[r2SCAN+rVV10] TlLa5Te4 in I4/m: absorption cross section per unit volume of a small sphere in water from 400 to 700 nm = 20 μm²/μm³, absorption cross section per unit volume of a small sphere in water from 700 to 1350 nm = 11 μm²/μm³
[r²SCAN] Pt3Ga in P4/mbm: first-neighbor distance r(Pt–Ga) = 2.55 Å
[r²SCAN] Zr2InN0.5C0.5 in P63/mmc, random solid solution: atomic volume = 17.9 Å^3/atom
[r²SCAN] Y2CuGa2 in C2/m, (20-1) surface, ending in Y over YGa: γ_surf = 0.96 J m⁻²
[r²SCAN] Sm3AuO6 in P-1 (remark: 4f levels left out): formation energy relative to the convex hull = 0.0 meV/atom, volumetric mass density = 8.55 g/cm3, formation enthalpy with spin-orbit coupling = -2.921 eV per atom
[GGA-PBEsol] ordered Ga0.75Al0.25N in P-43m, under biaxial strain of +2.4% in the (001) plane: lowest optical-branch frequency at the BZ center (negative for an imaginary mode) = 187.3 cm-1, Tr(κL)/3 at 300 K = 99.78 W/mK, κL (⊥ c, 300 K) = 101.2 W/mK, c-axis lattice thermal conductivity at 300 K = 97.00 W/mK, κl,avg (300 K, no isotope scattering) = 108.0 W/mK
[r²SCAN] CrMnAlC in P-3m1 (remark: metallic, and in good metals electrons carry most of the heat): Pugh's ratio B/G = 1.33, compressional wave velocity = 7.82 km/s, transverse sound velocity = 4.79 km/s, Debye velocity = 5.29 km/s, TD = 707 K, κ_min = 2.0 W/mK
[r2SCAN+U] CrF2 in P21/c, neutral F vacancy defect, fluorine chemical potential at its upper limit: E_form = 5.72 eV
[r2SCAN+rVV10] Ba2SrTe3 in P-3m1: one-dimensional rms displacement of Ba atoms at 298 K = 0.109 Å, one-dimensional rms displacement of Sr atoms at 298 K = 0.111 Å, one-dimensional rms displacement of Te atoms at 298 K = 0.109 Å
[r²SCAN] La2ScRh4Ge3 in P-4m2: G-modulus = 41.7 GPa, modulus of elasticity = 113 GPa, ν = 0.36, volumetric mass density = 8.28 g/cm3, B = 130 GPa, universal anisotropic index = 0.18
[GGA-PBEsol] MgAl2Se3S in Cm: orientationally averaged electronic relative permittivity εr,∞ = 5.454, isotropically averaged refractive index n(λ → ∞) = 2.335
[r2SCAN + spin-orbit coupling] ZnAs2O4 in P21/c, electrons: S at carrier concentration 1e+18 cm⁻³ and T = 900 K = -736 μV K⁻¹, S at carrier concentration 1e+19 cm⁻³ and T = 900 K = -538 μV K⁻¹, S at carrier concentration 1e+20 cm⁻³ and T = 900 K = -341 μV K⁻¹, S at carrier concentration 1e+21 cm⁻³ and T = 900 K = -158 μV K⁻¹
[r2SCAN+U shifted to the HSE06 gap] NiPtHfO6 in P42nm: calculated onset–gap separation (E_onset − E_gap) = 0.01 eV, threshold energy for direct absorption of 10 per micrometer = 0.76 eV, coefficient of direct absorption for 589 nm light = 53 per μm, limiting efficiency of a 0.5-micrometre-thick solar cell based on the direct absorption spectrum = 23.6 %
[r²SCAN] Y2IrGa2 in C2/m: reflectance at 450 nm = 44 %, reflectance at 550 nm = 47 %, reflectance at 633 nm = 49 %, reflectance at 650 nm = 50 %
[r²SCAN] SrCa4O5 in C2/m: G-modulus = 75.1 GPa, modulus of elasticity = 184 GPa, ν = 0.22, volumetric mass density = 3.77 g/cm3, B = 110 GPa, universal anisotropic index = 0.01
[r2SCAN+rVV10] C32H20Co2N2O8 in C2/m: atomic volume = 9.9 Å^3/atom
[r2SCAN+rVV10 shifted to the HSE06 gap] Na(H2SO4)3(HSO4) in P1: threshold energy for direct absorption of 1 per micrometer = 9.21 eV, calculated onset–gap separation (E_onset − E_gap) = 1.25 eV, threshold energy for direct absorption of 10 per micrometer = 10.00 eV, coefficient of direct absorption for 589 nm light = 0.00 per μm, limiting efficiency of a 0.5-micrometre-thick solar cell based on the direct absorption spectrum = 0.0 %
[HSE] FeMn5 in P4/mmm: calculated band gap = 0.00 eV
[r2SCAN and r2SCAN+rVV10] Ag2HgSiTeS3 in Cm (remark: signs depend on the cell's orientation): electronic contribution to the Pockels coefficient r42 = -0.88 pm/V, electronic contribution to the Pockels coefficient r11 = -3.90 pm/V, electronic contribution to the Pockels coefficient r13 = -2.35 pm/V, electronic contribution to the Pockels coefficient r51 = -2.65 pm/V, electronic contribution to the Pockels coefficient r53 = -2.23 pm/V, electronic contribution to the Pockels coefficient r23 = -0.88 pm/V
[HSE06 + spin-orbit coupling] Mg3Nb2O8 in C2/m, electrons as charge carriers: maximum power factor divided by relaxation time at 300 K = 10 ×10¹⁰ W/(m K² s), maximum power factor divided by relaxation time at 600 K = 16 ×10¹⁰ W/(m K² s), maximum power factor divided by relaxation time at 900 K = 17 ×10¹⁰ W/(m K² s)
[r²SCAN] ScCo4Sb2 in P42/mnm: ⟨q_Bader⟩(Sc) = 1.55 e, ⟨q_Bader⟩(Co) = -0.05 e, ⟨q_Bader⟩(Sb) = -0.67 e
[r2SCAN+D3(BJ)] Sn2S3Se in C2/m, sheet, 1 layer: cleavage energy Ecl = 0.28 J m⁻²
[r²SCAN] Sr3Al2MoO9 in P-3m1, at 600 kelvin: 50% quantile of the κL-weighted phonon frequency distribution = 101 cm-1, 90% quantile of the κL-weighted phonon frequency distribution = 375 cm-1
[HSE] UAs2O6 in P-3m1 (remark: doubtful): electron effective mass = 1.04 m_e